| compound | space group | theory | result |
|---|---|---|---|
| tetragonal NbTeZr | P4/nmm, tetragonal | r²SCAN+rVV10 | volume of the conventional unit cell 140.2 Å³; number of atoms in the cell 6 |
| tetragonal LiOSeSm | P4/nmm, tetragonal | DFT-PBE | conventional cell volume (8 atoms) 143.9 Å³ |
| tetragonal Al₄Fe₃Ir | P4/mmm, tetragonal | DFT-PBEsol | cell volume (Z = 1) 96.19 Å³; volume per atom 12.02 Å³ |
| TiGeO4 | P-421m | r²SCAN+rVV10 | cell volume 117.7 Å³; number of atoms in the cell 12 |
| tetragonal Al₅GaNi₂Ru₄ | I4/mmm, tetragonal | DFT-PBEsol | volume of the unit cell 306.7 Å³; number of atoms in the cell 24 |
| monoclinic HfSe₄Sr₂ | P2₁/m, monoclinic | DFT-PBEsol | unit cell volume 411.6 Å³; number of atoms in the cell 14 |
| RhCuAl4 | C2/m | DFT-HSE06 | cell volume 170.2 Å³; number of formula units Z 2 |
| monoclinic As₄Ru | P2₁/c, monoclinic | DFT-PBE | cell volume (10 atoms) 193.1 Å³ |
| K2CuAuI6 | I4/mmm | PET-MAD-S 1.6 (machine-learned potential) | cell volume V (20 atoms) 773.2 Å³ |
| WRu5Al4 | P4/mmm | HSEsol | unit cell volume (10 atoms) 132.6 Å³ |
| cubic IK₂O₆Y | Fm3̄m, cubic | r²SCAN+rVV10 | volume of the conventional unit cell (40 atoms) 549.9 Å³ |
| monoclinic Ge₂O₇Sb₂ | C2/m, monoclinic | DFT-HSE06 | volume of the conventional unit cell (22 atoms) 303.0 Å³ |
| ReP2 | P63/mmc | DFT-PBE | unit cell volume (Z = 2) 95.45 Å³ |
| Cu5Nb4O12 | C2/m | DFT-r2SCAN | cell volume V (Z = 2) 566.2 Å³ |
| LuRhAs | P-62m | DFT-r2SCAN | volume of the conventional unit cell 157.2 Å³; number of atoms in the cell 9 |
| 2H-LiNbSe₂ | - | DFT-r2SCAN | volume of the unit cell (Z = 2) 145.8 Å³ |
| chalcopyrite AsGa₂Sb | - | r²SCANh | unit cell volume 407.0 Å³; number of formula units Z 4; volume per atom 25.44 Å³ |
| cubic NSi₂Sr₆ | Fm3̄m, cubic | PET-OMAD-S (machine-learned potential) | volume of the unit cell (Z = 4) 1057 Å³ |
| CaPdGa2Ge | I4mm | SevenNet-0 (machine-learned potential) | unit cell volume (Z = 2) 198.4 Å³ |
| cubic ordered Ta₀.₂₅Nb₀.₇₅ | Fm3̄m, cubic | DFT-PBEsol | volume of the conventional unit cell (16 atoms) 280.4 Å³ |
| orthorhombic BaSb₂Zn₂ | Pnma, orthorhombic | r²SCAN+rVV10 | volume of the unit cell 547.6 Å³; number of atoms in the cell 20 |
| triclinic C₁₄H₁₀O₄N₂ | P1̄, triclinic | r²SCAN+rVV10 | conventional cell volume (30 atoms) 276.3 Å³ |
| rhombohedral AgCd | R3̄m, rhombohedral | DFT-r2SCAN | volume of the unit cell (hexagonal axes) 113.0 Å³; number of formula units Z 3 |
| monoclinic MgNiP₂S₆ | P2₁, monoclinic | r²SCAN+rVV10 | cell volume V (Z = 2) 392.4 Å³ |
| trigonal Au₃InSn₄ | P3̄m1, trigonal | DFT-PBEsol | unit-cell volume (Z = 2) 385.7 Å³ |
| tetragonal Ag₃F₇Mg₂ | I4/mmm, tetragonal | DFT-r2SCAN | conventional cell volume 303.8 Å³; number of atoms in the cell 24; volume per atom 12.66 Å³ |
| LiBaGaP2 | I-4m2 | MACE-MPA-0 (machine-learned potential) | unit cell volume (10 atoms) 219.3 Å³ |
| tetragonal B₂GaN₄Sc | I4̄m2, tetragonal | optB88-vdW | cell volume (16 atoms) 164.5 Å³ |
| tetragonal Be₂HgTe₄Zn | I4̄, tetragonal | r²SCAN+rVV10 | conventional cell volume 422.2 Å³; number of formula units Z 2 |
| trigonal AsGa₃P₂ | P3m1, trigonal | WC | volume of the unit cell 128.0 Å³; number of atoms in the cell 6 |
| hexagonal H₃Pt₃Y | P6₃/mmc, hexagonal | DFT-r2SCAN | unit cell volume 161.1 Å³; number of atoms in the cell 14; volume per atom 11.51 Å³ |
| triclinic C₄H₁₂Br₆O₄Ta₂ | P1̄, triclinic | HSE06+D3 | volume of the conventional unit cell (28 atoms) 431.0 Å³; volume per atom 15.39 Å³ |